{"compound": "RhFe2BO6", "space_group": "No. 62", "method": "r2SCAN+U", "total spin moment per formula unit [μB]": 0.00}
{"compound": "ErPr3O6", "space_group": "No. 206", "method": "r2SCAN meta-GGA", "remark": "4f moments left out", "total spin moment per formula unit [μB]": 0.00}
{"compound": "MgV2Se4", "space_group": "Pmc21", "method": "r2SCAN+rVV10", "total spin moment per formula unit [μB]": 4.00}
{"compound": "NiFeV2", "space_group": "No. 123", "method": "r2SCAN meta-GGA", "total spin moment per formula unit [μB]": 1.69}
{"compound": "Hg2Mn4Sr2BaAs4", "space_group": "No. 65", "method": "r2SCAN meta-GGA", "total spin moment per formula unit [μB]": 0.00}
{"compound": "InZn2AgO4", "space_group": "No. 121", "method": "r2SCAN meta-GGA", "total spin moment per formula unit [μB]": 0.00}
{"compound": "Re2HfN6", "space_group": "No. 12", "method": "r2SCAN+rVV10", "total spin moment per formula unit [μB]": 0.00}
{"compound": "NbV2CrN4", "space_group": "No. 119", "method": "r2SCAN meta-GGA", "remark": "another spin order may be lower", "total spin moment per formula unit [μB]": 5.82}
{"compound": "Ca3UN4", "space_group": "I4/mmm", "method": "r2SCAN meta-GGA", "total spin moment per formula unit [μB]": 0.00}
{"compound": "Ag2RhBr6", "space_group": "P-31m", "method": "r2SCAN+rVV10", "total spin moment per formula unit [μB]": 0.89}
{"compound": "gadolinium sesquitelluride (Gd2Te3)", "space_group": "No. 62", "method": "r2SCAN meta-GGA", "remark": "other calculations of this phase find no net moment", "total spin moment per formula unit [μB]": 14.0}
{"compound": "YCuZnP2", "space_group": "P3m1", "method": "r2SCAN meta-GGA", "total spin moment per formula unit [μB]": 0.00}
{"compound": "SnMnNa2S4", "space_group": "No. 82", "method": "HSE12", "total spin moment per formula unit [μB]": 0.00}
{"compound": "Ta17CrN9", "space_group": "No. 8", "method": "r2SCAN meta-GGA", "total spin moment per formula unit [μB]": 0.00}
{"compound": "AlFeCo2", "space_group": "No. 123", "method": "r2SCAN meta-GGA", "total spin moment per formula unit [μB]": 5.18}
{"compound": "Cu16Ga15SbTe16S16", "space_group": "P1", "method": "r2SCANh", "total spin moment per formula unit [μB]": 0.00}